| Compound | Symmetry | Method | Result |
|---|---|---|---|
| magnesium telluride | P3̄m1, #164 | rev-vdW-DF2 | unit cell volume (4 atoms) 133.0 Å³ |
| InAs | R3m | DFT-PBE | unit cell volume (hexagonal axes, Z = 30) 1465 Å³ |
| MgMoAu₂ | P4/mmm, #123 | DFT-r2SCAN | volume of the unit cell (Z = 1) 66.46 Å³ |
| lanthanum(III) fluoride | P6₃/mmc, #194 | DFT-r2SCAN | unit cell volume (Z = 2) 110.0 Å³ |
| Cs₂ZrSe₃ | Cmcm, #63 | DFT-r2SCAN | unit cell volume 912.2 Å³; number of formula units Z 4 |
| ordered ZnS₀.₇₅Se₀.₂₅ | P3m1, #156 | DFT-r2SCAN | unit cell volume (8 atoms) 162.7 Å³ |
| LaBiSc2O6 | R3 | DFT-HSE06 | volume of the unit cell (hexagonal axes, Z = 3) 406.2 Å³ |
| BaPbRu₂O₆ | Imm2, #44 | SevenNet-0 (machine-learned potential) | volume of the unit cell 262.8 Å³; number of formula units Z 2 |